First-principles data

When Y2CoGa4Ge2 (I4/mmm, #139) is calculated with r²SCAN, the energy above hull is 0.0 meV/atom, the cohesive energy is 4.16 eV/atom, the states at Fermi level is 0.22 per eV per atom, the unenhanced Sommerfeld coefficient is 4.68 mJ/(mol K²) and the density is 6.62 g/cm³.
When GdPdAl (Pnma, #62) is calculated with r²SCAN, the energy above hull is 0.0 meV/atom, the cohesive energy is 4.77 eV/atom, the states at Fermi level is 0.46 per eV per atom, the unenhanced Sommerfeld coefficient is 3.21 mJ/(mol K²) and the density is 7.98 g/cm³.
We ran r²SCAN on BaNi5Sb3 (Cmcm, #63) and found that its energy above hull is 12 meV/atom, its cohesive energy is 4.04 eV/atom, its states at Fermi level is 0.55 per eV per atom, its unenhanced Sommerfeld coefficient is 11.61 mJ/(mol K²), its density is 8.02 g/cm³ and its formation energy with spin-orbit coupling is -0.376 eV/atom.
We ran PBEsol+DMFT on MoCr4Ga (F-43m) and found that its electronic heat capacity coefficient γ is 11.046 mJ/(mol K²).
When Mn6O (P-31m, #162) is calculated with PBEsol+DMFT, the electronic heat capacity coefficient γ is 36.015 mJ/(mol K²).
When Ag2In2GeO6 (C2/m, #12) is calculated with r²SCAN, the vibrational entropy (50 K) is 33 J/(mol K), the vibrational entropy (100 K) is 84 J/(mol K), the vibrational entropy (200 K) is 178 J/(mol K), the vibrational entropy (298 K) is 256 J/(mol K), the vibrational entropy (600 K) is 425 J/(mol K) and the vibrational entropy (1000 K) is 559 J/(mol K).
We ran r²SCAN+rVV10 on CaRe3(OH)3S4·3H2O (P-3) and found that its vibrational entropy (50 K) is 32 J/(mol K), its vibrational entropy (100 K) is 97 J/(mol K), its vibrational entropy (200 K) is 246 J/(mol K), its vibrational entropy (298 K) is 375 J/(mol K), its vibrational entropy (600 K) is 656 J/(mol K) and its vibrational entropy (1000 K) is 892 J/(mol K).
When Sc2ZrGa3 (Cmmm) is calculated with r²SCAN, the energy above hull is 129 meV/atom, the cohesive energy is 4.28 eV/atom, the states at Fermi level is 0.61 per eV per atom, the unenhanced Sommerfeld coefficient is 8.64 mJ/(mol K²) and the density is 5.77 g/cm³.
When ordered RuGa0.5Al0.5 (Fm-3m, #225) is calculated with r²SCAN, the energy above hull is 7 meV/atom, the cohesive energy is 5.27 eV/atom, the states at Fermi level is 0.82 per eV per atom, the unenhanced Sommerfeld coefficient is 3.84 mJ/(mol K²) and the density is 9.28 g/cm³.
We ran r²SCAN on Sr2In2O5 (C2/m) and found that its isochoric heat capacity (50 K) is 35.1 J/(mol K), its isochoric heat capacity (100 K) is 93.6 J/(mol K), its isochoric heat capacity (200 K) is 161.1 J/(mol K), its isochoric heat capacity (298 K) is 189.9 J/(mol K), its isochoric heat capacity (600 K) is 214.2 J/(mol K) and its isochoric heat capacity (1000 K) is 220.5 J/(mol K).
We ran r²SCAN+rVV10 on ZnS2O6·6H2O (P-1, #2) and found that its isochoric heat capacity (50 K) is 81 J/(mol K), its isochoric heat capacity (100 K) is 162 J/(mol K), its isochoric heat capacity (200 K) is 284 J/(mol K), its isochoric heat capacity (298 K) is 364 J/(mol K), its isochoric heat capacity (600 K) is 481 J/(mol K) and its isochoric heat capacity (1000 K) is 545 J/(mol K).
When Cr2FeIr9 (P-3m1) is calculated with PBEsol+DMFT, the electronic heat capacity coefficient γ is 58.87 mJ/(mol K²).
We ran PBEsol+DMFT on hcp Co (P63/mmc) (+2% uniaxial strain along [1-100], other dimensions held) and found that its electronic heat capacity coefficient γ is 13.84 mJ/(mol K²). In experiments on unstrained Co (P63/mmc), the Sommerfeld coefficient is 4.75 mJ/(mol K²) (low-temperature specific heat).
When ordered Ge0.5Si0.5O2 (Cmmm, #65) is calculated with PBEsol, the lowest optical phonon at the zone centre (negative if imaginary) is 178.6 cm⁻¹, the mean linear thermal expansion coefficient at 300 K is 4.802 10⁻⁶/K, the mean Grüneisen parameter at 300 K is 1.210, the heat capacity at constant pressure at 300 K is 47.67 J/(mol K) and the entropy at 298.15 K is 34.08 J/(mol K).
When EuAgBi (P63/mmc, #194) is calculated with r²SCAN+rVV10, the energy above hull is 16 meV/atom, the cohesive energy is 3.39 eV/atom, the states at Fermi level is 0.16 per eV per atom, the unenhanced Sommerfeld coefficient is 1.14 mJ/(mol K²), the density is 9.35 g/cm³ and the formation energy with spin-orbit coupling is -0.668 eV/atom.
When Ta8VGa2 (C2/m) is calculated with r²SCAN, the energy above hull is 102 meV/atom, the cohesive energy is 6.82 eV/atom, the states at Fermi level is 0.80 per eV per atom, the unenhanced Sommerfeld coefficient is 20.7 mJ/(mol K²), the density is 14.47 g/cm³ and the formation energy with spin-orbit coupling is -0.092 eV/atom.
We ran r²SCAN on La2Ni16Cu (R3m) and found that its energy above hull is 25 meV/atom, its cohesive energy is 4.66 eV/atom, its states at Fermi level is 1.02 per eV per atom, its unenhanced Sommerfeld coefficient is 46.0 mJ/(mol K²) and its density is 8.75 g/cm³.
We ran r²SCAN on SrAu2O4 (I41/a, #88) and found that its isochoric heat capacity (50 K) is 31.5 J/(mol K), its isochoric heat capacity (100 K) is 67.2 J/(mol K), its isochoric heat capacity (200 K) is 112.7 J/(mol K), its isochoric heat capacity (298 K) is 137.9 J/(mol K), its isochoric heat capacity (600 K) is 163.1 J/(mol K) and its isochoric heat capacity (1000 K) is 170.1 J/(mol K).
We ran PBEsol+DMFT on Co3AgSn3 (Cm, #8) and found that its electronic heat capacity coefficient γ is 24.997 mJ/(mol K²).
When Ca3ZnAl3Si2 (P-62m, #189) is calculated with r²SCAN, the energy above hull is 16 meV/atom, the cohesive energy is 3.52 eV/atom, the states at Fermi level is 0.32 per eV per atom, the unenhanced Sommerfeld coefficient is 6.84 mJ/(mol K²) and the density is 2.92 g/cm³.
We ran PBEsol+DMFT on Ta4TiCrFe2 (P4/mmm) and found that its electronic heat capacity coefficient γ is 17.712 mJ/(mol K²).
When Mg2S2Cl3 (P-1) is calculated with r²SCAN+rVV10, harmonic, the ratio of the lowest phonon gap's upper edge to its lower (1 if there is no gap) by r2SCAN is 1.13, the zero-point energy by r2SCAN is 39.8 meV per atom and the vibrational entropy at 298 K by r2SCAN is 203.7 J/(mol K).
When Li3BiS3 (R-3, #148) is calculated with r²SCAN, harmonic, at constant volume, the harmonic heat capacity at 298 K by r2SCAN is 155.4 J/(mol K).
We ran r²SCAN on Sr5Ni2Sb (I4/mcm, #140) and found that its energy above hull is 100 meV/atom, its cohesive energy is 2.93 eV/atom, its states at Fermi level is 0.67 per eV per atom, its unenhanced Sommerfeld coefficient is 12.56 mJ/(mol K²), its density is 4.34 g/cm³ and its formation energy with spin-orbit coupling is -0.326 eV/atom.